{"formula": "B3 lithium chloride", "case": "(1 1 0) face, d_slab = 11.5 Å", "xc": "LAK", "surface ionization energy [eV]": 8.03}
{"formula": "scheelite-type silver pertechnetate", "sg": "I41/a, #88", "case": "(1 1 2) face", "xc": "r2SCAN+rVV10", "surface ionization energy [eV]": 7.20}
{"formula": "AlGaCu2Se2S2", "sg": "C2, #5", "case": "(1 1 -1) face, terminated by Cu over Se, from the bulk band edges", "xc": "DFT (r2SCAN)", "surface ionization energy [eV]": 5.28}
{"formula": "PbCl2-type BaBrCl", "sg": "Pnma", "case": "(101) surface, ending in Br over Ba, from the bulk band edges", "xc": "r2SCAN+rVV10", "surface ionization energy [eV]": 7.67}
{"formula": "ZnBa2S3", "sg": "Pnma, #62", "case": "(0 0 1) face, terminated by Zn over S, from the bulk band edges", "xc": "hybrid DFT (HSE06)", "surface ionization energy [eV]": 5.92}
{"formula": "V2Pt3S8", "sg": "Pbam, #55", "case": "(1 1 0) face, terminated by Pt over S, S and V, from the bulk band edges", "xc": "hybrid DFT (HSE06)", "surface ionization energy [eV]": 5.54}
{"formula": "Ge3Si2C", "sg": "P3m1", "case": "(11-20) surface, 9.3 Å film", "xc": "BEEF-vdW", "surface ionization energy [eV]": 4.75}
{"formula": "Ru2CaO6", "sg": "P-31m, #162", "case": "(10-11) face, terminated by O over O and Ru, from the bulk band edges", "xc": "hybrid DFT (HSE06)", "surface ionization energy [eV]": 7.21}
{"formula": "cesium hexachlorotungstate(V) (CsWCl6)", "sg": "C2/c, #15", "case": "(1 0 -1) face, terminated by Cl over Cl and Cl, from the bulk band edges", "xc": "r2SCAN+U+rVV10", "surface ionization energy [eV]": 6.76}
{"formula": "chalcopyrite-type LiPN2", "case": "(1 1 0) face, terminated by N over LiP, from the bulk band edges", "xc": "hybrid DFT (HSE06)", "surface ionization energy [eV]": 7.43}
{"formula": "alpha-PbO2-type magnesium fluoride", "case": "(1 1 0) face, terminated by F over Mg, from the bulk band edges", "xc": "DFT (r2SCAN)", "surface ionization energy [eV]": 9.74}
{"formula": "aluminium vanadate (AlVO4)", "sg": "C2221, #20", "case": "(1 1 0) face, terminated by O over AlVO2, from the bulk band edges", "xc": "DFT (r2SCAN)", "surface ionization energy [eV]": 8.78}
{"formula": "Ag2CdGeTe2S2", "sg": "C2", "case": "(100) surface", "xc": "r2SCAN+rVV10", "surface ionization energy [eV]": 5.09}
{"formula": "K3Zr(SO4)F5·H2O", "sg": "P21/c, #14", "case": "(0 1 1) face, terminated by H over K2F2 (out of K2O2F3), F (out of FH), O, a half-occupied layer of Zr2H2, F, K, H (out of FH), O2F (out of K2O2F3), FH and O, from the bulk band edges", "xc": "DFT (r2SCAN)", "surface ionization energy [eV]": 6.21}
{"formula": "AlSc2F9", "sg": "P-3m1, #164", "case": "(01-11) face, terminated by a half-occupied layer of F over F and Sc2AlF6, from the bulk band edges", "xc": "DFT (r2SCAN)", "surface ionization energy [eV]": 11.03}
{"formula": "VCdNaO4", "sg": "Cmcm, #63", "case": "(0 1 0) face, terminated by 2 O over Na, from the bulk band edges", "xc": "DFT (r2SCAN)", "surface ionization energy [eV]": 7.46}